Computed values

crystal; symmetry; theory; result
MgCu2(110) with a Pt(111) overlayer, coincidence cell 2; -; r²SCAN+rVV10; "ideal work of separation 3.89 J m⁻²; minimum interfacial distance 2.40 Å; contact potential across the interface 1.67 eV"
CaPt2ZnGa; I-4m2; r²SCAN; E_f -0.84 eV/atom
Ga2Se2S; Cc; r²SCAN; "m_e* at 4° from the ab-plane normal 0.18 m_e; m_e* at 4° from a 0.26 m_e; b-axis electron effective mass 0.31 m_e"
LaFeGe2; Cmmm; r²SCAN; ρλ along the worst axis 45.3 ×10⁻¹⁶ Ω m²
Y4CTe2S; P2/m; r²SCAN; "C-site V_zz -0.24 ×10²¹ V/m²; C quadrupolar asymmetry parameter η_Q 0.15; S-site V_zz -1.11 ×10²¹ V/m²; S quadrupolar asymmetry parameter η_Q 0.64; magnitude of e²qQ/h at the S site 1.86 MHz; highest ν_NQR(S) 0.994 MHz"
CrPS4; C2/m; r²SCAN+rVV10; "average on-site force constant of Cr 198 N/m; average on-site force constant of P 357 N/m; average on-site force constant of S 167 N/m"
Na2PbVCl6; R3; HSE06; maximum absolute local magnetic moment on V (atomic-sphere integration) 2.52 Bohr magnetons
NbVGaC; P-3m1; r²SCAN; "magnitude of e²qQ/h at the V site 0.669 MHz; highest ν_NQR(V) 0.143 MHz; Ga-site V_zz -13.3 ×10²¹ V/m²; Ga quadrupolar asymmetry parameter η_Q 0.00; magnitude of e²qQ/h at the Ga site 54.9 MHz; highest ν_NQR(Ga) 27.4 MHz"